r2SCAN gives Rh2CaAs2 (P4/nmm) a resistivity times mean free path along worst axis of 61.5 ×10⁻¹⁶ Ω m².

r2SCAN predicts that Ag2Pd15Ca2 (R-3m) has a resistivity times mean free path along worst axis of 16.1 ×10⁻¹⁶ Ω m².

r2SCAN predicts that SrZr2Pt2 (I4/mmm) has a resistivity times mean free path along worst axis of 20.7 ×10⁻¹⁶ Ω m².

r2SCAN gives SrMgGe3 (Cmcm) a resistivity times mean free path along worst axis of 36.0 ×10⁻¹⁶ Ω m².

r2SCAN predicts that RhYSi (P21/c) has a resistivity times mean free path along worst axis of 42.5 ×10⁻¹⁶ Ω m².

r2SCAN gives Al3CuSc2YGe2 (Amm2) a resistivity times mean free path along worst axis of 27.0 ×10⁻¹⁶ Ω m².

r2SCAN gives Ba2CaPd2 (Immm) a resistivity times mean free path along worst axis of 37.7 ×10⁻¹⁶ Ω m².

r2SCAN gives AlNi9Ti2 (P4/mmm) a resistivity times mean free path along worst axis of 34.4 ×10⁻¹⁶ Ω m² and a spin polarisation of current of 0.0 %.

r2SCAN gives NiTi6S2 (P-62m) a resistivity times mean free path along worst axis of 80.3 ×10⁻¹⁶ Ω m².

r2SCAN+rVV10 gives Bi3Pd2Ca3 (Cmcm) a resistivity times mean free path along worst axis of 57.5 ×10⁻¹⁶ Ω m².

r2SCAN predicts that AuSb2Se (Pmmm) has a resistivity times mean free path along worst axis of 10.8 ×10⁻¹⁶ Ω m².

r2SCAN predicts that La2Ni3Ga (P63/mmc) has a resistivity times mean free path along worst axis of 26.6 ×10⁻¹⁶ Ω m² and a spin polarisation of current of 19 %.

r2SCAN predicts that SrNbO3 (P4/mbm) has a resistivity times mean free path along worst axis of 15.5 ×10⁻¹⁶ Ω m².

r2SCAN predicts that Zn2Ag7Ba2 (C2/m) has a resistivity times mean free path along worst axis of 52.8 ×10⁻¹⁶ Ω m².

r2SCAN gives Al6Mn6Hf (Imm2) a resistivity times mean free path along worst axis of 50.2 ×10⁻¹⁶ Ω m².

r2SCAN gives Al5Co6Ge (Cmmm) a resistivity times mean free path along worst axis of 19.8 ×10⁻¹⁶ Ω m².

r2SCAN gives TiCrGe (P-62m) a resistivity times mean free path along worst axis of 78.0 ×10⁻¹⁶ Ω m² and a spin polarisation of current of 49 %.

r2SCAN gives VCr2Ir3 (Cmmm) a resistivity times mean free path along worst axis of 17.2 ×10⁻¹⁶ Ω m².

r2SCAN predicts that MgCo2B6 (Immm) has a resistivity times mean free path along worst axis of 63.8 ×10⁻¹⁶ Ω m².

r2SCAN gives Zn4PtPd3 (Pmmm) a resistivity times mean free path along worst axis of 15.4 ×10⁻¹⁶ Ω m².

r2SCAN gives CaAg7Ga5 (Imm2) a resistivity times mean free path along worst axis of 26.6 ×10⁻¹⁶ Ω m².

r2SCAN gives Sc3ZrFe8 (R3m) a resistivity times mean free path along worst axis of 25.8 ×10⁻¹⁶ Ω m² and a spin polarisation of current of 59 %.

r2SCAN gives Th4Si3S (I4/mmm) a resistivity times mean free path along worst axis of 31.2 ×10⁻¹⁶ Ω m².

r2SCAN gives ordered In0.8Ga0.2 (P4/nbm) a resistivity times mean free path along worst axis of 11.3 ×10⁻¹⁶ Ω m².